Compound, Symmetry, Theory, Mass per unit volume [g/cm³], Formation energy ΔE_cp relative to the most competing phases [meV atom⁻¹], Cohesive energy [eV atom⁻¹], DOS at the Fermi level [per eV per atom]
LiPt4In4, "R-3m, #166", r²SCAN, 12.66, 50, 4.37, 0.40
CaScOsH6, F-43m, r²SCAN, 5.47, 80, 3.68, 0.39